Computed values

r2SCAN predicts that AuHfSi (No. 62) has a ρλ product along the least favorable axis of 25.2 ×10⁻¹⁶ Ω m².
r2SCAN gives Ag4Sc3Y (No. 123) a ρλ product along the least favorable axis of 14.4 ×10⁻¹⁶ Ω m².
r2SCAN gives δ1-molybdenum mononitride a ρλ product along the least favorable axis of 6.10 ×10⁻¹⁶ Ω m².
r2SCAN gives In5Ag2La4 (No. 10) a ρλ product along the least favorable axis of 31.6 ×10⁻¹⁶ Ω m² and a transport spin polarization Pt of -9 %.
r2SCAN gives Fe5Zr4Hf (No. 123) a ρλ product along the least favorable axis of 28.6 ×10⁻¹⁶ Ω m².
r2SCAN+U gives Cr2MnBiO8 (No. 65) a ρλ product along the least favorable axis of 270 ×10⁻¹⁶ Ω m² and a transport spin polarization Pt of 100 %.
r2SCAN gives Pt2Pd3Co3 (No. 65) a ρλ product along the least favorable axis of 12.1 ×10⁻¹⁶ Ω m² and a transport spin polarization Pt of 51 %.
r2SCAN predicts that Au3Ag2Sr (No. 63) has a ρλ product along the least favorable axis of 27.5 ×10⁻¹⁶ Ω m².
r2SCAN gives FeZr3 (No. 71) a ρλ product along the least favorable axis of 19.4 ×10⁻¹⁶ Ω m².
r2SCAN+rVV10 predicts that Ta2TiSe6 (No. 12) has a ρλ product along the least favorable axis of 176 ×10⁻¹⁶ Ω m².
r2SCAN predicts that Ga2MgLa (No. 62) has a ρλ product along the least favorable axis of 40.5 ×10⁻¹⁶ Ω m².
r2SCAN gives GaPt5Pd2 (No. 55) a ρλ product along the least favorable axis of 15.1 ×10⁻¹⁶ Ω m².
r2SCAN predicts that Ga2Ag4La (No. 65) has a ρλ product along the least favorable axis of 14.4 ×10⁻¹⁶ Ω m².
r2SCAN predicts that Zr4HfMg2 (No. 65) has a ρλ product along the least favorable axis of 38.5 ×10⁻¹⁶ Ω m².
r2SCAN predicts that AlHf4C2P (No. 187) has a ρλ product along the least favorable axis of 92.2 ×10⁻¹⁶ Ω m².
r2SCAN gives CuRh9V2 (No. 123) a ρλ product along the least favorable axis of 12.8 ×10⁻¹⁶ Ω m².
r2SCAN predicts that Hf2Pt2In (P4/mbm) has a ρλ product along the least favorable axis of 32.2 ×10⁻¹⁶ Ω m².
r2SCAN predicts that Rh2Ni2GeSi (No. 26) has a ρλ product along the least favorable axis of 21.5 ×10⁻¹⁶ Ω m².
r2SCAN gives Zn5Zr4Y (No. 123) a ρλ product along the least favorable axis of 65.1 ×10⁻¹⁶ Ω m².
r2SCAN gives Zr3HfSc2N6 (No. 12) a ρλ product along the least favorable axis of 11.8 ×10⁻¹⁶ Ω m².
r2SCAN gives CuPtCa3 (No. 59) a ρλ product along the least favorable axis of 28.8 ×10⁻¹⁶ Ω m².
r2SCAN gives MnAs2 (No. 58) a ρλ product along the least favorable axis of 32.4 ×10⁻¹⁶ Ω m².
r2SCAN gives Sr6MgAu (Amm2) a ρλ product along the least favorable axis of 46.1 ×10⁻¹⁶ Ω m².
r2SCAN gives Zn3Au7 (No. 12) a ρλ product along the least favorable axis of 12.0 ×10⁻¹⁶ Ω m².